NbMo2Se6 (space group Cm), sheet, 1 layer; PBEsol+DMFT; Sommerfeld coefficient γ 16.983 mJ/(mol K²)
Co9ZnGa2 (space group P4/mmm); PBEsol+DMFT; Sommerfeld coefficient γ 160.6 mJ/(mol K²)